DFT results

Ba<sub>2</sub>CuO<sub>2</sub>F<sub>2</sub> (I4/mmm) by r2SCAN+U -> net magnetization 0.00 Bohr magnetons per atom
Fe<sub>4</sub>Zn (R-3m) by DFT (r2SCAN) -> net magnetization 2.06 Bohr magnetons per atom
NbO (Pm-3m) by DFT (r2SCAN) -> net magnetization 0.00 Bohr magnetons per atom
triclinic WBr₃Cl (No. 2) by r2SCAN+U+rVV10 -> net magnetization 0.00 Bohr magnetons per atom
MnNiSn (1 1 0) (F-43m), film thickness 8.2 Å by r2SCAN+rVV10 -> net magnetization 1.40 Bohr magnetons per atom
FeGe<sub>2</sub> (I4/mcm) by rVV10 (remark: in its own antiferromagnetic order) -> net magnetization 0.00 Bohr magnetons per atom
Ag3CuPd3O8 (C2/m) by DFT (r2SCAN) -> net magnetization 0.12 Bohr magnetons per atom
stibivanite (VSb<sub>2</sub>O<sub>5</sub>) (C2/c) by r2SCAN+U -> net magnetization 0.00 Bohr magnetons per atom
K2BaMnV2O8 (P-3m1), +1% biaxial strain in the (11-20) plane by DFT (PBEsol) -> net magnetization 0.36 Bohr magnetons per atom
cryolite-type Na<sub>3</sub>CrF<sub>6</sub> by r2SCAN+U -> net magnetization 0.30 Bohr magnetons per atom
V3IBr7 (Cm) by r2SCAN+U+rVV10 -> net magnetization 0.64 Bohr magnetons per atom
Lu<sub>6</sub>WO<sub>12</sub> (R-3) by hybrid DFT (HSE06) -> net magnetization 0.00 Bohr magnetons per atom